| crystal | space group | theory | remark | result |
|---|---|---|---|---|
| Pt2CoW2Si4 | P3m1 | DFT (PBEsol) | - | unit-cell volume 140.5 Å³; number of atoms in the cell 9 |
| PbSnIn2Pd8Sb4 | Cmmm | HSE06 hybrid DFT | - | unit-cell volume 655.6 Å³; number of formula units Z 2; volume per atom 20.49 Å³ |
| Tl5LaTe4 | C2/m | DFT (PBEsol) | - | unit-cell volume (20 atoms) 712.9 Å³ |
| NaMn2F6 | C2/m | DFT (PBE) | - | unit-cell volume (18 atoms) 254.9 Å³ |
| Pu | Fm-3m | r2SCAN meta-GGA | not the ground state; doubtful | unit-cell volume 119.8 Å³; number of atoms in the cell 4 |
| SnBeSSe | P3m1 | DFT (PBEsol) | - | unit-cell volume 94.27 Å³; number of formula units Z 1 |
| RuNb3 | Immm | r2SCAN meta-GGA | - | unit-cell volume (Z = 2) 134.2 Å³; volume per atom 16.78 Å³ |
| Al4NiTb | Cmcm | r2SCAN meta-GGA | - | unit-cell volume (Z = 4) 409.4 Å³ |